Computed values

Q: What does TPSS give for rhombohedral Pb<sub>3</sub>SiO<sub>6</sub> (R-3) (remark: doubtful)?
A: The m<sub>h</sub>* (harmonic average over directions) is 0.957 m₀.

Task: estimate the optB88-vdW result for MgPb2Zn2Se5 (I-4m2) (remark: doubtful).
Answer: m<sub>h</sub>* (harmonic average over directions) 0.761 m₀

Q: What does PBEsol give for tetragonal Rb<sub>2</sub>Cu<sub>2</sub>TiS<sub>4</sub> (P4<sub>2</sub>/mcm) (remark: doubtful)?
A: The m<sub>h</sub>* (harmonic average over directions) is 1.155 m₀.

Task: estimate the r2SCAN+D3(BJ)-ATM result for monoclinic AlGaS<sub>3</sub> (Cc).
Answer: m<sub>h</sub>* (harmonic average over directions) 1.508 m₀

Task: estimate the r2SCAN+D3(BJ) result for triclinic HfS<sub>2</sub>Cl<sub>2</sub> (P-1).
Answer: m<sub>h</sub>* (harmonic average over directions) 2.353 m₀ and largest normal-mode wavenumber at the simulation cell's Brillouin-zone center 553.7 cm⁻¹

Q: What does HSE06 give for cubic double perovskite Sr<sub>2</sub>AlNbO<sub>6</sub> (+3.6% uniaxial strain parallel to [111]) (remark: doubtful: the result may have an error that comes from the set-up or the analysis)?
A: The m<sub>h</sub>* (harmonic average over directions) is 1.154 m₀.

Q: What does LDA give for trigonal MgCd<sub>2</sub>STe<sub>2</sub> (P3m1)?
A: The m<sub>h</sub>* (harmonic average over directions) is 0.198 m₀.

Q: What does PBEsol give for monoclinic PbHgZnS<sub>3</sub> (C2)?
A: The m<sub>h</sub>* (harmonic average over directions) is 0.415 m₀.

Task: estimate the revTPSS result for C8H18N2Te4 (C2/m).
Answer: m<sub>h</sub>* (harmonic average over directions) 1.089 m₀

Q: What does PBEsol give for monoclinic Ca<sub>3</sub>WO<sub>6</sub> (P2<sub>1</sub>/c) (under biaxial strain of +0.5% in the (100) plane) (remark: doubtful)?
A: The m<sub>h</sub>* (harmonic average over directions) is 3.986 m₀.

Task: estimate the PBEsol result for triclinic InBi<sub>2</sub>AsTa<sub>4</sub>O<sub>16</sub> (P1) (remark: doubtful).
Answer: m<sub>h</sub>* (harmonic average over directions) 3.396 m₀

Task: estimate the HSEsol+SOC result for monoclinic ordered Ba<sub>0.4</sub>Sr<sub>0.4</sub>Ca<sub>0.2</sub>O (Cm) (remark: doubtful).
Answer: m<sub>h</sub>* (harmonic average over directions) 0.924 m₀

Q: What does r2SCAN+D3(BJ) give for orthorhombic BeHg<sub>3</sub>S<sub>2</sub>Se<sub>2</sub> (Fmm2)?
A: The m<sub>h</sub>* (harmonic average over directions) is 0.147 m₀ and the energy relative to the composition-weighted average of Be<sub>2</sub>SSe and Hg<sub>2</sub>SSe in their P-4m2 forms is 18.65 meV/atom.

Q: What does r2SCAN give for rhombohedral ordered Ge<sub>0.6</sub>Sn<sub>0.4</sub>Se<sub>0.8</sub>Te<sub>0.2</sub> (R3m)?
A: The m<sub>h</sub>* (harmonic average over directions) is 0.270 m₀.

Task: estimate the PBEsol result for monoclinic Ba<sub>2</sub>BiTaO<sub>6</sub> (C2/m) (-3% uniaxial strain parallel to [010]) (remark: doubtful).
Answer: m<sub>h</sub>* (harmonic average over directions) 0.431 m₀

Q: What does r2SCAN+D3(BJ) give for rhombohedral In<sub>4</sub>Al<sub>3</sub>PAs<sub>6</sub> (R3m)?
A: The m<sub>h</sub>* (harmonic average over directions) is 0.190 m₀.